Calculated properties

AlN(0001)/Sc3In interface / r²SCAN / interfacial energy γ: -0.36 J m⁻²
BaMnS2 (space group Pnma), gap: own, wavelength: 193, period: 100, width: 30, height: 150 / r²SCAN, with independent particles / n_film(193 nm): 2.24 / film extinction coefficient at 193 nm: 1.37
ScRhGaAl4 (space group P4/mmm) / PET-OMat-S (machine-learned potential) / G_VRH: 58.27 GPa / Hill-averaged Young's modulus: 145.6 GPa / c11: 192.1 GPa / c12: 35.77 GPa / c13: 62.32 GPa / c33: 165.5 GPa
cubic La3Al5O12 (space group #230) / r²SCAN / size of the O NMR quadrupolar coupling CQ: 2.57 MHz / max. NQR freq. (O): 0.718 MHz
hexagonal Mg2Fe3Ge (space group #194) / HSE06 / calculated energy band gap: 0.00 eV
Ti3BiH (space group Pm-3m) / r²SCAN / optical reflectivity R at 450 nm: 48 % / optical reflectivity R at 550 nm: 54 % / optical reflectivity R at 633 nm: 53 % / optical reflectivity R at 650 nm: 53 %
NiRhF6 (space group R-3), on the lattice of ZnRhF6 / r²SCAN / largest atomic spin magnetic moment: 1.802 μB
orthorhombic Sr3O2(SO4) (space group #36) / r²SCAN / average volume per atom: 17.0 A^3/atom
tetragonal AgCuCdSiTe4 (space group #82), point defect Ag_Cd / HSE06 / (-/0) thermodynamic transition level above the valence band edge: 0.04 eV / (-/0) thermodynamic transition level below the conduction band edge: 1.13 eV
triclinic Cu7GaAl4 (space group #2) / r²SCAN / ρ × λ (worst axis): 14.6 ×10⁻¹⁶ Ω m²
C6H16Br4Cu2N2 (space group P21/c) / r²SCAN+rVV10 / calculated energy band gap: 2.59 eV
monoclinic Tl3Mg2UTe6 (space group #12) / r²SCAN+rVV10 / C11: 55.7 GPa / C12: 22.4 GPa / C13: 26.7 GPa / C22: 55.0 GPa / C23: 26.8 GPa / C33: 58.2 GPa
tetragonal Sc5IrPt4 (space group #123) / r²SCAN / plasma frequency: 6.16 eV / RMS Fermi velocity: 7.27 ×10⁵ m/s / ρ0λ product: 9.86 ×10⁻¹⁶ Ω m² / lowest Drude plasma frequency: 5.51 eV / ωp,max: 6.46 eV / ρ × λ (best axis): 8.99 ×10⁻¹⁶ Ω m²
orthorhombic gallium sesquiselenide, electron carriers / HSE06 + spin-orbit coupling / thermoelectric power at 600 K and a carrier density of 1e+18 cm⁻³: -363 uV/K / thermoelectric power at 600 K and a carrier density of 1e+19 cm⁻³: -181 uV/K / thermoelectric power at 600 K and a carrier density of 1e+20 cm⁻³: -102 uV/K
tetragonal hafnium(IV) oxide (space group #137) / PBEsol / lattice thermal conductivity (κxx + κyy + κzz)/3 at 300 K: 4.908 W/m·K / lattice contribution to the thermal conductivity normal to the c axis at 300 K: 5.346 W/m·K / c-axis phonon thermal conductivity κph at T = 300 K: 4.032 W/m·K / direction-averaged lattice contribution to the thermal conductivity at 300 K with every element isotopically pure: 4.912 W/m·K; vs experiment: HfO2 (monoclinic, P21/c): thermal conductivity = 1.67 W/(m K) (311 K), thermal conductivity = 1.14 W/(m K); HfO2 (phase not stated): thermal conductivity = 1.1 W/(m K) (298 K)
tetragonal Sr2PtAu3Al4 (space group #115) / r²SCAN / Pt 5d PDOS per atom integrated over occupied states: 9.2 / normalized first moment of the occupied Pt 5d projected density of states about EF: -3.51 eV / Au 5d PDOS per atom integrated over occupied states: 9.6 / normalized first moment of the occupied Au 5d projected density of states about EF: -5.44 eV / Al 3p PDOS per atom integrated over occupied states: 2.4 / normalized first moment of the occupied Al 3p projected density of states about EF: -3.08 eV